hexagonal Sr(BF4)3 in P63/m, No. 176, (10-12) surface, terminated by 2 F, with BF2 beneath / r²SCAN (remark: The work function lies outside the usual range, so it may be wrong) / work function φ 9.8 eV
orthorhombic V3Co3Pt2 in Pmmm, No. 47 / r²SCAN / net spin moment 0.3 μ_B/atom
CdGaAsS in R3m / r²SCAN / average Bader charge of Cd 0.82 e / average Bader charge of Ga 0.89 e / average Bader charge of As -0.76 e / average Bader charge of S -0.95 e
orthorhombic BaBi3 in Cmcm, No. 63 / r2SCAN+rVV10 / spectral width of the indefinite-permittivity range 0.00 eV / average interband dielectric loss factor ε″ over the 800–2500 nm band 30
monoclinic C11H9F2N3O2 in P21, No. 4 / r2SCAN+SOC / SOC-induced valence-band spin splitting 0.00 meV / SOC-induced conduction-band spin splitting 0.00 meV
rhombohedral Ta3MoSeS7 in R3m, No. 160 / r2SCAN+rVV10 / logarithmic volume derivative of the magnetic moment 1.69 / bulk modulus B 38.7 GPa
BaCaCu2As2 in P-3m1 / r²SCAN / V_zz at the As nucleus -5.18 ×10²¹ V/m² / EFG asymmetry parameter η at the As site 0.00 / absolute value of eQV_zz/h at the arsenic nucleus 39.0 MHz / position of the highest-frequency peak in the arsenic NQR spectrum 19.5 MHz
monoclinic Y2IrGe2 in C2/m, No. 12, (20-1) surface, Y-terminated, with YGe beneath / r²SCAN / work function φ 2.8 eV